We ran r2SCAN0+SOC on GeTiN2O in I4mm, no. 107 and found that its calculated Eg (direct) is 3.277 eV.
We ran DD-RSH-CAM on the V_{Se} defect in GaPSeS3 in P1, no. 1 and found that its (−/2−) level relative to the valence band maximum is 2.72 eV and its (−/2−) level's depth below the conduction band minimum is 0.95 eV.
We ran r2SCAN+rVV10 on CuO2F in C222_1, no. 20 (at 600 K) and found that its lattice contribution to the thermal conductivity is 4.3 W m⁻¹ K⁻¹, its lattice thermal conductivity κl in the absence of isotopic disorder is 4.3 W m⁻¹ K⁻¹, its lattice thermal conductivity including grain-boundary scattering (100 nm grains) is 3.7 W m⁻¹ K⁻¹, its lattice component of thermal diffusivity is 1.2 mm²/s, its isochoric heat capacity Cv is 3.70 MJ/(m³ K) and its heat-capacity-weighted anharmonic phonon linewidth as a percentage of frequency is 4.2.
When LiNaSe in Pnma, no. 62 is calculated with r2SCAN (remark: without LO-TO splitting), the highest-frequency Γ mode without LO–TO splitting is 370 cm^-1.